{"formula": "CsTiWO4(AsO4)", "sg": "P3", "xc": "r2SCAN meta-GGA", "cell volume V (Z = 1) [Å³]": 214.8}
{"formula": "KNa2BiBr6", "sg": "R3, no. 146", "xc": "DFT (PBEsol)", "cell volume V (hexagonal axes, 30 atoms) [Å³]": 1000, "volume per atom [Å³]": 33.33}
{"formula": "NaZnSeH", "sg": "R-3m, no. 166", "xc": "optB86b-vdW", "cell volume V (hexagonal axes, 24 atoms) [Å³]": 440.4}
{"formula": "orthorhombic cesium lead bromide", "sg": "Pnma, no. 62", "xc": "DFT (PBEsol)", "cell volume V [Å³]": 734.4, "number of atoms in the cell": 20}
{"formula": "double perovskite Cs2AgInF6", "xc": "r2SCAN meta-GGA", "cell volume V (Z = 4) [Å³]": 743.0}
{"formula": "B2 MgAg", "xc": "r2SCAN meta-GGA", "cell volume V [Å³]": 35.91, "number of formula units Z": 1}
{"formula": "Ti3Se5", "sg": "C2/c", "xc": "DFT (PBEsol)", "cell volume V (Z = 4) [Å³]": 633.3}
{"formula": "TiSe2 (titanium diselenide)", "sg": "Pbcn, no. 60", "xc": "MACE-MPA-0 (machine-learned potential)", "cell volume V (Z = 4) [Å³]": 268.3}
{"formula": "Ga2AlAsP2", "sg": "C2221, no. 20", "xc": "DFT (PBEsol)", "cell volume V (Z = 4) [Å³]": 504.3, "volume per atom [Å³]": 21.01}
{"formula": "Sn2GePb5", "sg": "R3m", "xc": "DFT (PBEsol)", "cell volume V (hexagonal axes) [Å³]": 892.0, "number of atoms in the cell": 24, "volume per atom [Å³]": 37.17}
{"formula": "rock-salt ScN", "sg": "Fm-3m", "xc": "DFT (PBEsol)", "cell volume V [Å³]": 89.08, "number of atoms in the cell": 8}
{"formula": "In3PSb2", "sg": "I-4m2", "xc": "r2SCAN meta-GGA", "cell volume V [Å³]": 382.1, "number of formula units Z": 2}
{"formula": "Pt5SiAs", "sg": "P4/mmm, no. 123", "xc": "HSEsol", "cell volume V [Å³]": 105.8, "number of atoms in the cell": 7, "volume per atom [Å³]": 15.11}
{"formula": "Ti3Ir2NiAl3", "sg": "P-62m, no. 189", "xc": "BLYP", "cell volume V [Å³]": 139.5, "number of atoms in the cell": 9}
{"formula": "FeNi6Ga", "sg": "Fm-3m", "xc": "DFT (PBE)", "cell volume V (Z = 4) [Å³]": 361.9}
{"formula": "In3GaTeSe2S", "sg": "Cm, no. 8", "xc": "HSE06+D3(BJ)", "cell volume V (16 atoms) [Å³]": 444.9}
{"formula": "VNiSi", "sg": "F-43m, no. 216", "xc": "MACE-MPA-0 (machine-learned potential)", "cell volume V (Z = 4) [Å³]": 164.6}
{"formula": "Ti2GaP3", "sg": "P-6m2, no. 187", "xc": "r2SCAN meta-GGA", "cell volume V [Å³]": 97.01, "number of formula units Z": 1}
{"formula": "BaPdSnSi2", "sg": "I4mm, no. 107", "xc": "PET-OMAD-S (machine-learned potential)", "cell volume V (10 atoms) [Å³]": 218.5}
{"formula": "Zn2SiS4", "sg": "I-42d, no. 122", "xc": "vdW-DF-cx", "cell volume V [Å³]": 548.5, "number of atoms in the cell": 28}
{"formula": "Sc2B3N5", "sg": "P21/c, no. 14", "xc": "r2SCAN meta-GGA", "cell volume V [Å³]": 783.2, "number of formula units Z": 8}
{"formula": "CuPt-ordered InAlP2", "sg": "R3m", "xc": "TPSS", "cell volume V (hexagonal axes) [Å³]": 279.7, "number of formula units Z": 3}
{"formula": "Gd3CdO", "sg": "Pm-3m, no. 221", "xc": "r2SCAN meta-GGA", "cell volume V [Å³]": 113.6, "number of formula units Z": 1}
{"formula": "NdTm3S6", "sg": "P21/m", "xc": "r2SCAN meta-GGA", "cell volume V (20 atoms) [Å³]": 457.4}
{"formula": "BaCaSe2", "sg": "P63/mmc, no. 194", "xc": "DFT-LDA", "cell volume V (8 atoms) [Å³]": 232.3, "volume per atom [Å³]": 29.04}
{"formula": "MnRuSi2", "sg": "P21, no. 4", "xc": "PET-OMat-S (machine-learned potential)", "cell volume V (Z = 2) [Å³]": 100.2}
{"formula": "AgCuNiSn", "sg": "Pmm2, no. 25", "xc": "PET-OMat-S (machine-learned potential)", "cell volume V [Å³]": 123.8, "number of formula units Z": 2}
{"formula": "AcFeN2", "sg": "P3121", "xc": "r²SCAN+rVV10", "cell volume V (12 atoms) [Å³]": 188.0, "volume per atom [Å³]": 15.67}
{"formula": "Mn2SSe2", "sg": "R-3m, no. 166", "xc": "rev-vdW-DF2", "cell volume V (hexagonal axes, Z = 3) [Å³]": 275.7}
{"formula": "TmAuW2O8", "sg": "P2/c", "xc": "r2SCAN meta-GGA", "cell volume V (24 atoms) [Å³]": 307.4}
{"formula": "MoCu", "sg": "Pmma, no. 51", "xc": "r2SCAN meta-GGA", "cell volume V (4 atoms) [Å³]": 54.41}
{"formula": "Lu3Sb2S", "sg": "P-3m1", "xc": "r2SCAN meta-GGA", "cell volume V (Z = 1) [Å³]": 149.9}